SiO2 (110) [I-42d]/monoclinic Nb2O5 (111) interface / r²SCAN+rVV10 / shortest distance across 1.65 Å
cubic Laves phase NdMg2 (111)/trigonal CaMg2N2 (0001) interface / r²SCAN+rVV10 / shortest distance across 2.29 Å / interface dipole 1.13 eV
P21/m TaSe3(10-1) on I4/mmm Ba2ZnN2(101) / r²SCAN+rVV10 / shortest distance across 3.28 Å / interface dipole 3.68 eV
cubic ScPt3 (100)/tetragonal InGaSb2 (001) [zincblende (100)] interface / r²SCAN+rVV10 / shortest distance across 2.54 Å / interface dipole 1.03 eV
P63/mcm Ti5Si3(10-10) on P63mc MgTe(11-20) / r²SCAN+rVV10 / shortest distance across 2.61 Å / interface dipole -0.59 eV
cubic MgAl2O4 (100)/tetragonal AgGaS2 (101) interface / r²SCAN+rVV10 / shortest distance across 1.84 Å
orthorhombic HfSi2 (021)/rhombohedral RbSmS2 (0001) interface / r²SCAN+rVV10 / shortest distance across 3.33 Å / interface dipole 2.84 eV
I41md NbAs(001) on R3m GeTe(11-20) / r²SCAN+rVV10 / shortest distance across 2.54 Å
R-3m KBiS2(10-14) on P3221 SiO2(10-10) / r²SCAN+rVV10 / shortest distance across 2.12 Å / interface dipole -2.33 eV
R-3m HgIn(11-20) on I41/amd YPO4(100) / r²SCAN+rVV10 / shortest distance across 2.33 Å / interface dipole 0.06 eV
hexagonal WC (10-10)/spinel MgSc2S4 (100) interface / r²SCAN+rVV10 / shortest distance across 1.79 Å
cubic BaF2 (110)/cuprite Cu2O (110) interface / r²SCAN+rVV10 / shortest distance across 2.08 Å
fcc Cu (111)/tetragonal Cu2CdSiTe4 (001) interface / r²SCAN+rVV10 / shortest distance across 2.36 Å / interface dipole 0.88 eV
hexagonal AuSn (0001)/orthorhombic RbO (011) interface / r²SCAN+rVV10 / shortest distance across 2.17 Å / interface dipole 2.56 eV
face-centered cubic Rh (111)/SiO2 (100) [I-42d] interface / r²SCAN+rVV10 / shortest distance across 2.08 Å
P-31c Ti3O(0001) on F-43m BN(111)B / r²SCAN+rVV10 / shortest distance across 2.05 Å / interface dipole -0.85 eV
tetragonal TiAlN2 (001) [rock salt (100)]/rhombohedral LiCoO2 (10-14) interface / r²SCAN+rVV10 / shortest distance across 1.94 Å / interface dipole -1.65 eV
marcasite-type NiSb2 (010)/monoclinic Cu2SiSe3 (010) interface / r²SCAN+rVV10 / shortest distance across 2.52 Å / interface dipole -0.339 eV
CrB-type TaB (010)/rhombohedral NaTlO2 (10-11) interface / r²SCAN+rVV10 / shortest distance across 1.82 Å / interface dipole 0.699 eV
orthorhombic MoGe2 (100)/hexagonal InGaO3 (0001) interface / r²SCAN+rVV10 / shortest distance across 1.91 Å / interface dipole 0.74 eV
tetragonal Mo2N (101)/rhombohedral Ba2NF (10-14) interface / r²SCAN+rVV10 / shortest distance across 1.84 Å / interface dipole 2.72 eV
hexagonal TaSi2 (10-10)/tetragonal Rb2CaH4 (001) interface / r²SCAN+rVV10 / shortest distance across 1.91 Å / interface dipole 2.84 eV
orthorhombic PtGe (101)/trigonal Ge2Sb2Te5 (0001) interface / r²SCAN+rVV10 / shortest distance across 2.67 Å / interface dipole 0.55 eV
I4/mcm Ta2Si(112) on R-3m GeSb2Te4(0001) / r²SCAN+rVV10 / shortest distance across 2.73 Å / interface dipole -0.783 eV
3C-Ag (111)/trigonal GaAsO4 (0001) interface, fit 3 / r²SCAN+rVV10 / shortest distance across 2.30 Å / interface dipole -1.18 eV
I4/mmm Hf3Te2(001) on F-43m GaP(110) / r²SCAN+rVV10 / shortest distance across 3.38 Å / interface dipole -0.511 eV
face-centered cubic Th (100)/cubic SrO (100) interface / r²SCAN+rVV10 / shortest distance across 2.58 Å / interface dipole 3.11 eV
orthorhombic PtSi (100)/rhombohedral Ca2Pt3O8 (0001) interface / r²SCAN+rVV10 / shortest distance across 1.62 Å / interface dipole 1.24 eV
Mn5Si3-type Ti5Si3 (10-10)/columbite-type MgNb2O6 (110) interface / r²SCAN+rVV10 / shortest distance across 1.92 Å / interface dipole -0.0608 eV
orthorhombic AuSn4 (010)/B1 MgO (100) interface / r²SCAN+rVV10 / shortest distance across 2.77 Å / interface dipole 0.649 eV
cubic ScAs (100)/hexagonal ZnO (10-10) interface, fit 2 / r²SCAN+rVV10 / shortest distance across 2.09 Å / interface dipole -0.173 eV
Cmcm Zr3AlN(010) on R-3m GaGeTe(0001) / r²SCAN+rVV10 / shortest distance across 2.87 Å / interface dipole -0.73 eV